DFT-HSE06 run on RbLiO (space group Pnma) finished: volume of the conventional unit cell = 204.6 Å³, number of formula units Z = 4
DFT-r2SCAN run on Ga2SiO3 (space group P2_1) finished: unit cell volume = 862.2 Å³, number of formula units Z = 10
DFT (LDA) run on Hf6CoTe2 (space group P-62m) finished: unit cell volume = 173.8 Å³, number of formula units Z = 1
DFT-PBE run on strontium monofluoride (space group Fm-3m) finished: volume of the conventional unit cell (Z = 4) = 179.3 Å³, volume per atom = 22.41 Å³